DFT results

Formula & Space group & Functional & Unit cell volume (6 atoms) [Å³] \\
\hline
PdCu2Al3 & P4/mmm & GGA-PBEsol & 79.76 \\